Crystal & Space group & Functional & Result \\
\hline
CuAl₅Te₈ & C2 & r2SCAN+rVV10 & Cu phonon band center 122 cm-1; Al phonon band center 277 cm-1; Te phonon band center 105 cm-1 \\
YIn(AsO₄)₂ & I4̄m2 & r2SCAN meta-GGA & Y phonon band center 207 cm-1; In phonon band center 148 cm-1; As phonon band center 336 cm-1; O phonon band center 458 cm-1 \\